DFT (r2SCAN) run on RuCrVTa [P4mm] finished: unit cell volume (Z = 1) = 55.87 Å³
PET-MAD-S 1.6 (machine-learned potential) run on W2MoSe9 [P-3m1] finished: unit cell volume (12 atoms) = 351.1 Å³
r2SCAN+D3(BJ) run on ZrHf4STe9 [Cm] finished: unit cell volume = 906.4 Å³, number of formula units Z = 2, volume per atom = 30.21 Å³
DFT-PBEsol run on Cd4BeS5 [R3m] finished: volume of the conventional unit cell (hexagonal axes) = 679.0 Å³, number of formula units Z = 3, volume per atom = 22.63 Å³